DFT results

Calculations on a Cl-for-O substitution in BiMg2O2(PO4) (Pnma, No. 62) (site 8d at 0.0 0.5 0.83, in the growth that favours it most) with r2SCAN with HSE06 band edges yield a formation energy with Fermi level in mid gap of 2.43 eV.
With EAM (force field), we obtain for Fe2Pd9Cu (P4/mmm, No. 123) a volume of 14.1 Å³/atom.
With HSE06, we obtain for ZnAl2O4 spinel (Fd-3m) (-2.25% uniaxial strain along [111]) a calculated band gap of 5.93 eV.
With HSE06 + SOC, we obtain for holes in the valence band of barium oxychloride (P6_3mc, No. 186) (remark: The holes are so heavy that they may hop rather than move in bands, which the calculation assumes) a Seebeck coefficient at 300 K (doping 1e+18 per cm³) of 729 μV/K, a Seebeck coefficient at 300 K (doping 1e+19 per cm³) of 530 μV/K, a Seebeck coefficient at 300 K (doping 1e+20 per cm³) of 333 μV/K and a Seebeck coefficient at 300 K (doping 1e+21 per cm³) of 146 μV/K.
Calculations on a crystalline Mo3NbN4/Al2O3 stack, interfacial oxygen 7 nm⁻² with r2SCAN with HSE06 band edges (remark: a learned potential made the glass; doubtful) yield a hole barrier of 3.863 eV.
With MACE-MPA-0 (machine-learned potential), we obtain for Pb3SnS2Se2 (Pmm2, No. 25) a formation energy of -0.52 eV/atom.
Calculations on CoFCl (P2_1/m, No. 11) (spins up-up-down-down) with B3PW91 yield a largest spin moment on one atom of 2.669 μB and an energy relative to the parallel start of -4.336 meV per Co atom.
With r2SCAN, we obtain for TiNbMnRu (P4mm, No. 99) a permittivity at 633 nm (ε1) of 19 and a permittivity at 633 nm (ε2) of 36.
With HSE06, we obtain for the (121) surface of C4H14MnN8O6 (P-1) (ending in O over H, from the bulk band edges) a surface ionization energy of 6.58 eV.
Calculations on Sc3Zr2Zn (P4/mmm, No. 123) with r2SCAN yield a mean Bader charge (Sc) of 1.17 e, a mean Bader charge (Zr) of -1.01 e and a mean Bader charge (Zn) of -1.49 e.
Calculations on La4MnSi3O13 (P6_3, No. 173) with r2SCAN+U yield an electrons per atom (filled shells, La 5d) of 1.1, a band centre from the valence band top (filled shells, La 5d) of -2.99 eV, an electrons per atom (filled shells, La 4f) of 0.2, a band centre from the valence band top (filled shells, La 4f) of -2.01 eV, an electrons per atom (filled shells, Mn 3d) of 5.1 and a band centre from the valence band top (filled shells, Mn 3d) of -1.78 eV.
With HSE06, we obtain for zirconium diselenide (P-6m2, No. 187) (layer: kind 1 of 3) a calculated layer band gap of 1.52 eV.
Calculations on Ac3Ta2O2N5 (I4/mmm) with r2SCAN yield a calculated least direct gap with spin-orbit coupling of 0.81 eV.
With r2SCAN+rVV10, we obtain for Fm-3m CaF2(111) on F-43m ZnS(111)A, fit 2 a work of separation of 0.692 J/m², a shortest distance across of 2.15 Å and an interface dipole of -0.810 eV.
With r2SCAN+rVV10, we obtain for WMoSe2S2 (P3m1) a shear modulus of 40 GPa and a Young's modulus of 96 GPa.
With r2SCAN, we obtain for Fe3Ta2S8 (Pbam, No. 55) a site moments (Ta) of -0.16 μB.
Calculations on Mg2AlTaO6 (R3) with HSE06 yield a net magnetic moment of 0.00 μB/atom.
With r2SCAN and HSE06, we obtain for praseodymium cuprate (Cmce, No. 64) a strongest infrared line of 247 cm-1, a strongest infrared line's intensity of 1728 km/mol, a total infrared intensity of 5467 km/mol and a highest polar longitudinal frequency of 731 cm-1.
With r2SCAN+rVV10, we obtain for Ra6Te5S (C2/m) an energy above hull of 21 meV/atom, a cohesive energy of 4.16 eV/atom, a density of 6.24 g/cm³ and a formation energy with spin-orbit coupling of -2.018 eV/atom.
Calculations on TaNbMo6 (Amm2, No. 38) with r2SCAN yield a colour CIELAB (L*) of 82, a colour CIELAB (a*) of 0.00, a colour CIELAB (b*) of 0.00 and a colour CIELAB (C*) of 0.00.
Calculations on CaSn2Se4 (Cmcm, No. 63) with r2SCAN+rVV10 yield a calculated band gap with spin-orbit coupling of 0.00 eV.
Calculations on Ge3N4 (Cm) with r2SCAN yield a density of 5.26 g/cm³, an energy above competing phases of 468 meV/atom and a cohesive energy of 4.10 eV/atom. Experiment gives Ge3N4 (hexagonal) a density of 5.25 g/cm³ (powder, 298 K).
With r2SCAN+rVV10, we obtain for C4H10CaN2O5 (P-1) an energy above hull of 86 meV/atom, a cohesive energy of 4.56 eV/atom and a density of 1.87 g/cm³.
With r2SCAN+rVV10, we obtain for Ti3Co2Cu2 (I4/mmm, No. 139) (at 12 GPa) a density of states within about 0.2 eV of the Fermi level of 0.629 states/eV per atom, a spin polarisation near the Fermi level of -24.09 % and a largest spin moment on one atom of 1.091 μB.
With r2SCAN, we obtain for Cu2CoGa (P4/mmm, No. 123) a net magnetic moment of 0.43 μB/atom.
Calculations on η-carbide-type Ti4Co2O (compare: mixture) with BEEF-vdW yield a formation energy in BEEF-vdW of -1.015 eV per atom, a spread of the formation energy over BEEF-vdW's ensemble of 0.099 eV per atom, a spread of the energy above the mixture of its competing phases of 17 meV per atom and a share of the ensemble in which it lies below the mixture of its competing phases of 94 %.
With r2SCAN, we obtain for Cu4TeSe2S (I-4) an absorption of a small sphere in water (400 to 700 nm) of 57 μm²/μm³ and an absorption of a small sphere in water (700 to 1350 nm) of 3.6 μm²/μm³.
Calculations on NbTc2(1 1 0) (I4/mmm, No. 139) with r2SCAN yield a work function of 4.46 eV.
With r2SCAN, we obtain for manganese mononitride (P-1, No. 2) a mean Bader charge (Mn) of 1.50 e and a mean Bader charge (N) of -1.50 e.
Calculations on Zn3Al2SeS5 (R3, No. 146) with r2SCAN yield an energy above hull of 28 meV/atom, a cohesive energy of 3.70 eV/atom and a density of 3.48 g/cm³.
With LDA, we obtain for Sn2CdZnSe4 (I-42m, No. 121) a formation energy of -0.26 eV/atom.
Calculations on Zn4SSe3 (P3m1, No. 156) (-0.5% biaxial strain in the (0001) plane) with PBEsol (remark: without LO-TO splitting) yield a highest zone-center phonon frequency of 315 cm-1.